Calculated properties

Hg4S3Te (space group Pm), on the lattice of Cd4S3Te | Stillinger-Weber (force field) | isotropic shear modulus μ (Hill approximation): 20.33 GPa | Young's modulus (Voigt–Reuss–Hill average): 54.89 GPa | Voigt-Reuss-Hill Poisson ratio ν_VRH: 0.350 | vL (polycrystal): 3.334 km s⁻¹ | polycrystalline shear wave velocity: 1.603 km s⁻¹ | Debye temperature from elastic constants: 179.0 K
a-Si32.2B10.2O13.8N43.8 | r²SCAN+rVV10 (remark: a learned potential made the glass) | electronic dielectric constant: 3.65 | zero-frequency dielectric constant: 7.30
β-V2Mg2O7, XPS Mg 2p signal, reference: magnesium, in space group 194 | DFT (r2SCAN) | BE relative to the VBM: 47.72 eV | BE shift: -1.78 eV | initial-state component of the XPS chemical shift: -3.97 eV | screening contribution to ΔEB: 2.19 eV
TlKGeSe2S (space group C2/m) | r²SCAN+rVV10 | modulus of rigidity: 9.4 GPa | tensile modulus: 24.4 GPa | Poisson ratio: 0.30 | crystal density: 4.84 g/cm3 | bulk modulus of elasticity: 19.4 GPa | elastic anisotropy index Aᵁ: 3.3
CsOH·3H2O (space group P2_1/c) | r²SCAN+rVV10 | single-crystal elastic constant C11: 29.4 GPa | single-crystal elastic constant C12: 18.4 GPa | single-crystal elastic constant C13: 17.5 GPa | single-crystal elastic constant C22: 31.4 GPa | single-crystal elastic constant C23: 19.7 GPa | single-crystal elastic constant C33: 21.8 GPa
Tl3Np3ZrS8 (thallium neptunium zirconium sulfide) (space group R-3m) | r²SCAN+rVV10 | average net Bader charge per Tl atom: 0.63 e | average net Bader charge per Np atom: 1.87 e | average net Bader charge per Zr atom: 2.17 e | average net Bader charge per S atom: -1.21 e
Cu-In-Sn compound CuInSn (space group R-3m) | DFT (r2SCAN) | volume per atom: 21 Å³/atom
Sc2TiGaC (space group P4/mmm) | DFT (r2SCAN) | minimum titanium–carbon bond distance d_min: 2.10 angstrom | minimum scandium–carbon bond distance d_min: 2.22 angstrom | minimum scandium–gallium bond distance d_min: 3.06 angstrom
GaSb (gallium antimonide), La diffusing interstitially, q=+3 | RPA+ on HSE06's orbitals | three-dimensional diffusion barrier: 1.89 eV
P-3m1 Ta2C(0001) on Fm-3m Ir(111) | r²SCAN+rVV10 | work of separation: 6.71 J m-2 | minimum atom–atom distance between film and substrate: 2.50 angstrom | ΔΦ (Ta2C relative to Ir): -0.589 eV
LaIr2SnGe (lanthanum iridium tin germanide) (space group P4/nmm) | DFT (r2SCAN) (remark: metallic, and in good metals electrons carry most of the heat) | Pugh ratio (K/G): 3.64 | compressional wave velocity: 4.14 km s⁻¹ | shear-wave speed cs: 1.85 km s⁻¹ | average sound velocity: 2.09 km s⁻¹ | Debye temp.: 228 K | minimal lattice thermal conductivity (k_min): 0.58 W m-1 K-1
monoclinic Dy2O3 (space group C2/m), Nd on Dy's site, site 4i at 0.14 0 0.49 | r²SCAN with HSE06 band edges (remark: further charges may be stable) | ZPL energy for electron capture by the +1 charge state: 4.90 eV | relaxation energy E_rel (electron capture, initial charge +1): 1.08 eV | average vibrational quantum for electron capture by a centre of charge +1: 52 meV | Huang–Rhys factor (lower bound) for electron capture in the +1 charge state: 20.8 | classical nonradiative multiphonon (NMP) barrier for electron capture in charge state +1: 3.35 eV | peak photon energy emitted if electron capture by the +1 charge state is radiative: 3.81 eV
SnSi4O9 (space group C2) | DFT (r2SCAN) | volume per atom: 11 Å³/atom
L10 AlTi, (001)-oriented surface | DFT-PBEsol | surface energy: 2.3 J m-2
alpha-Pt2Si | DFT (r2SCAN) | S11 + S12 at 0 K: 3.08 1/TPa | elastic compliance S13 at 0 K: -1.90 1/TPa | elastic compliance S33 at 0 K: 5.96 1/TPa
Zr2N (zirconium nitride) (space group I4_1/amd) | DFT (r2SCAN) | interband contribution to ε2 at 0.5 eV: 33 | interband contribution to ε2 at 0.75 eV: 36 | interband contribution to ε2 at 1 eV: 34 | interband contribution to ε2 at 1.25 eV: 30 | interband contribution to ε2 at 1.5 eV: 28 | interband contribution to ε2 at 2 eV: 18
BaInAlGe2 (space group P3m1) | DFT-PBEsol | volume per atom: 26 Å³/atom
Mn-Fe-Pt-Ni compound Mn5FePt2Ni8 (space group P-1) | MS0 | density of states within about 0.4 eV of the Fermi energy: 0.750 states/eV per atom | spin polarization near the Fermi level: -3.70 % | highest spin magnetic moment among all atomic sites: 3.630 μB
BaLa2Cr2O7 (barium lanthanum chromium oxide) (space group I4/mmm) | r²SCAN+U | ω_max: 733 1/cm | highest zone-center longitudinal optical phonon frequency: 666 1/cm | average phonon wavenumber: 312 1/cm | Debye temperature θD from the average phonon frequency: 599 K | maximum phonon gap width Δω_max: 0 1/cm | vibrational zero-point energy: 58.1 meV per atom
Al2BiP (aluminum bismuth phosphide) (space group I-42d) | an optimally tuned hybrid (PBE-based) | tuned short-range exact-exchange mixing parameter: 28.7 % | spread Ω of the Wannier function used in the optimal tuning: 4.26 Å²
Rb2Ta3S6 (rubidium tantalum sulfide) (space group Cmc2_1) | DFT (r2SCAN) | electronic density of states N(EF) with SO coupling: 0.28 per eV per atom | cohesive energy per atom with spin-orbit coupling (SOC): 5.18 eV atom⁻¹
NiSnSb (nickel tin antimonide) (space group R-3m) | DFT-PBEsol | bulk modulus K: 96 GPa
Zr-Ru-Ga compound Zr2RuGa8 (space group P4/mmm) | DFT (r2SCAN) | ρλ figure of merit along the worst transport axis: 17.7 ×10⁻¹⁶ Ω m²
FeOF (space group Pmn2_1), temperature: 300, grain: 50 | Boltzmann equation in r²SCAN+U | average frequency-normalised phonon broadening at 300 K from r2SCAN+U Boltzmann transport calculations: 2.46 % | coherence fraction κC/κL at 300 K (r2SCAN+U, BTE): 4.30 %